compound; space group; system; theory; volume per atom [A^3/atom]
Ca3SeC3; Cmmm; +0.5% uniaxial strain along [010]; GGA-PBEsol; 20.7